We ran PBEsol + SOC on Li₈Pb₃ [R3̄m] and found that its highest phonon energy ħω_max is 45 meV.

When AgBiO₂ [P2₁/m] is calculated with r²SCAN+rVV10, the mean atomic volume is 17.4 Å³/atom.

When CsSrH₂F [P4/mmm] is calculated with r2SCAN meta-GGA, the abs(CQ) for Sr is 26.2 MHz, the frequency of the uppermost Sr NQR line is 4.37 MHz, the EFG Vzz (H) is 0.35 ×10²¹ V/m², the H-site field-gradient asymmetry parameter is 0.01, the abs(CQ) for H is 0.024 MHz and the frequency of the uppermost H NQR line is 0.018 MHz.

We ran r²SCAN+U shifted to the HSE06 gap on Lu₂NiTiO₆ [R3̄] and found that its absorption threshold for vertical transitions at α = 1 μm⁻¹ is 4.57 eV, its computed energy difference ΔE (absorption onset minus band gap) is 0.11 eV, its absorption threshold for vertical transitions at α = 10 μm⁻¹ is 4.75 eV, its direct absorption coefficient at 589 nm is 0.00 per μm and its theoretical maximum power conversion efficiency of a 0.5 μm thick solar cell from direct absorption is 0.0 %.

We ran r2SCAN meta-GGA on BaNbRhAs₂ [I4̄m2] and found that its ρ × λ (worst axis) is 58.3 ×10⁻¹⁶ Ω m².

We ran r2SCAN meta-GGA on Cr₈Tc [I4/mmm] and found that its density is 7.34 g/cm³, its formation energy with respect to competing phases is 36 meV/atom, its cohesion energy is 3.76 eV per atom and its DOS at the Fermi level is 0.31 per eV per atom.

When MnBO3 [C2/c] is calculated with r²SCAN+U, the vibrational free energy F_vib at T = 50 K is 101 meV/atom, the vibrational free energy F_vib at T = 100 K is 100 meV/atom, the vibrational free energy F_vib at T = 200 K is 95 meV/atom, the vibrational free energy F_vib at T = 298 K is 85 meV/atom, the vibrational free energy F_vib at T = 600 K is 22 meV/atom and the vibrational free energy F_vib at T = 1000 K is -111 meV/atom.

We ran HSE06 + SOC on electrons in SrGeO3 [Pm-3m] and found that its Seebeck coefficient S at T = 300 K and doping concentration 1e+18 cm⁻³ is -289 μV K⁻¹, its Seebeck coefficient S at T = 300 K and doping concentration 1e+19 cm⁻³ is -117 μV K⁻¹ and its Seebeck coefficient S at T = 300 K and doping concentration 1e+20 cm⁻³ is -30 μV K⁻¹.

We ran r2SCAN meta-GGA on Ca₂PtAl₃ [P6₃/mmc] and found that its modulus of elasticity in shear is 57.7 GPa, its tensile modulus is 140 GPa, its Poisson's ratio σ is 0.21, its density is 5.00 g/cm³, its bulk modulus is 81.2 GPa and its universal elastic anisotropy index is 0.04.

When Cs₂SnTeSe₂ [C2/m] is calculated with r²SCAN+rVV10, the Te 5s-band center vs. VBM (occupied states) is -9.69 eV, the number of 5p electrons per tellurium atom in filled states is 4.8, the Te 5p-band center vs. VBM (occupied states) is -0.77 eV, the number of 4p electrons per selenium atom in filled states is 4.8 and the Se 4p-band center vs. VBM (occupied states) is -1.47 eV.

We ran Boltzmann equation in r²SCAN+rVV10 on AgZn₃GaS₅ [P1] and found that its ratio of coherence conductivity κc to total lattice thermal conductivity κL at 300 K (BTE with the r2SCAN functional) is 3.64 %, its ratio of largest to smallest principal lattice thermal conductivity at 300 K from the phonon Boltzmann equation at the r²SCAN level is 1.40, its minimum principal component of κph(300 K) from the BTE at the r²SCAN level is 3.95 W/(m·K), its average relative linewidth ⟨Γ/ω⟩ at 300 K from the r2SCAN phonon Boltzmann equation is 1.70 % and its BTE-calculated mean phonon thermal conductivity κph at 300 K using the r²SCAN functional is 4.58 W/(m·K).

When MgHf2 [I4/mmm] is calculated with r2SCAN meta-GGA, the abs(CQ) for Hf is 195 MHz and the frequency of the uppermost Hf NQR line is 41.9 MHz.